Simulation summary

compound & symmetry & method & result \\
\hline
Mg3In2S6 & R3, no. 146 & r²SCAN & conventional cell volume (hexagonal axes) 818.4 Å³; number of formula units Z 3; volume per atom 24.80 Å³ \\
α-BeSO4 & - & PET-MAD (a learned potential that was trained on r2SCAN), at its own relaxed structure and not DFT's & unit cell volume (12 atoms) 139.7 Å³ \\